Computed values

At the HSE06 hybrid DFT level, LiMnO2 (space group I41/a) shows a mean AM spin splitting at the HSE06 level of 0.180 eV.

At the HSE06 hybrid DFT level, Ti2O3 (space group Cc) shows a mean AM spin splitting at the HSE06 level of 0.015 eV.

According to a study of an altermagnet's splitting in HSE06 (with r2SCAN+U's k-mesh correction), rutile FeF2 (space group P42/mnm) (remark: from a coarse k-mesh) has a mean AM spin splitting at the HSE06 level of 0.011 eV.

At the HSE06 hybrid DFT level, CoBrF (space group Pmn21) shows a mean AM spin splitting at the HSE06 level of 0.005 eV.